Computed values

Ti5GeSi2 [Cmcm], double counting: fixed, bands: r2scan, kelvin: 600 by r2SCAN+DMFT at 600 K with a fixed double counting => minimum of the magnetic-ion character at the VBM and at the CBM (DMFT, 0 if gapless or if the gap is set by a wide band) 0.00 %, electronic heat capacity coefficient by DMFT 11.92 mJ/(mol K²)
CuMn14Se14At [I-4], element: At by harmonic phonons (r2SCAN, with PBEsol+U's Born charges) => r2SCAN ratio of the top to the bottom of the first phonon gap (1 if gapless) 1.06, zero-point energy (r2SCAN) 26.9 meV per atom, vibrational entropy S_vib at 298 K (r2SCAN) 1170 J/(mol K), harmonic phonon specific heat Cph at 298 K using the r2SCAN functional 711 J/(mol K), mean vibration frequency of astatine atoms with the r²SCAN meta-GGA 62 cm-1, r²SCAN average force constant of astatine 62 N/m
La9Mg2In [P4/mmm] by DFT (r2SCAN) => E_hull 86 meV per atom, cohesive energy Ec 3.53 eV/atom, DOS at EF 1.10 per eV per atom, Sommerfeld parameter γ from the bare DOS at EF 31.2 mJ/(mol K²), calculated density 5.80 g/cm³
NiSiP2 [P-4m2], ε_biax = +0.5% in the (001) plane by PBEsol+DMFT => electronic specific-heat coefficient γ 5.032 mJ/(mol K²)
LaAu3In [Cmcm] by DFT (r2SCAN) => E_hull 57 meV per atom, cohesive energy Ec 3.97 eV/atom, DOS at EF 0.49 per eV per atom, Sommerfeld parameter γ from the bare DOS at EF 5.80 mJ/(mol K²), calculated density 12.07 g/cm³, formation enthalpy with spin-orbit coupling -0.661 eV/atom
Zr3RhIrIn3 [P-6] by DFT (r2SCAN) => E_hull 0.0 meV per atom, cohesive energy Ec 5.32 eV/atom, DOS at EF 0.34 per eV per atom, Sommerfeld parameter γ from the bare DOS at EF 6.48 mJ/(mol K²), calculated density 9.42 g/cm³, formation enthalpy with spin-orbit coupling -0.717 eV/atom
CoPd12Cu6 [R-3] by DFT (r2SCAN) => E_hull 28 meV per atom, cohesive energy Ec 4.13 eV/atom, DOS at EF 0.78 per eV per atom, Sommerfeld parameter γ from the bare DOS at EF 35.1 mJ/(mol K²), calculated density 10.87 g/cm³
Sr2Sn3O8 [C2/m] by DFT (r2SCAN) => constant-volume heat capacity (Cv, 50 K) 42 J/(mol K), constant-volume heat capacity (Cv, 100 K) 108 J/(mol K), constant-volume heat capacity (Cv, 200 K) 204 J/(mol K), constant-volume heat capacity (Cv, 298 K) 255 J/(mol K), constant-volume heat capacity (Cv, 600 K) 303 J/(mol K), constant-volume heat capacity (Cv, 1000 K) 316 J/(mol K)
W2MoVO8 [Cmm2] by PBEsol+DMFT => electronic specific-heat coefficient γ 30.25 mJ/(mol K²)
ZnCO3·5H2O [P-1] by r2SCAN+rVV10, harmonic => r2SCAN ratio of the top to the bottom of the first phonon gap (1 if gapless) 1.03, zero-point energy (r2SCAN) 200.1 meV per atom, vibrational entropy S_vib at 298 K (r2SCAN) 246 J/(mol K)
glassy Nb2O5-TeO2 (molar ratio 15.6:84.4) by r2SCAN+rVV10 (remark: a learned potential made the glass) => phonon entropy at 300 K 2.73 k_B per atom, E_ZPE 64.5 meV per atom
YZn11 [Pm-3m], temperature: melting, phases: both by ab initio molecular dynamics (r2SCAN, at a learned potential's melting point) => enthalpy of fusion from ab initio molecular dynamics 176 kJ/mol, relative volume change upon fusion 6.4 %, melt density from ab initio molecular dynamics at the calculated melting temperature 6.32 g/cm³, mean self-diffusion coefficient D of the liquid at the calculated melting temperature from ab initio molecular dynamics 1.9 10⁻⁵ cm²/s, liquid-phase Fermi-level DOS from first-principles molecular dynamics at the computed melting point 0.33 per eV and atom, AIMD crystal volume at the calculated melting temperature 16.64 Å^3/atom
K2CdSnO4 [C2] by r2SCAN, harmonic => r2SCAN ratio of the top to the bottom of the first phonon gap (1 if gapless) 1.14, zero-point energy (r2SCAN) 48.0 meV per atom, vibrational entropy S_vib at 298 K (r2SCAN) 236.8 J/(mol K)
Cu4SnS4 [Pnma] by DFT (r2SCAN) => E_hull 55 meV per atom, cohesive energy Ec 3.74 eV/atom, DOS at EF 0.006 per eV per atom, Sommerfeld parameter γ from the bare DOS at EF 0.126 mJ/(mol K²), calculated density 5.06 g/cm³, formation enthalpy with spin-orbit coupling -0.330 eV/atom; vs observed: density 4.972 g/cm³ (β, orthorhombic, 298 K, from X-rays), formation enthalpy -327.7 kJ/mol, or -0.3774 eV/atom (298 K, EMF)
TiWO3(001) slab [C2/m], thickness t = 13.3 Å by PBEsol+DMFT => electronic specific-heat coefficient γ 14.920 mJ/(mol K²)
V2O4F [Cc] by r2SCAN+U => constant-volume heat capacity (Cv, 50 K) 21.0 J/(mol K), constant-volume heat capacity (Cv, 100 K) 56.7 J/(mol K), constant-volume heat capacity (Cv, 200 K) 103.6 J/(mol K), constant-volume heat capacity (Cv, 298 K) 128.1 J/(mol K), constant-volume heat capacity (Cv, 600 K) 158.2 J/(mol K), constant-volume heat capacity (Cv, 1000 K) 168.0 J/(mol K)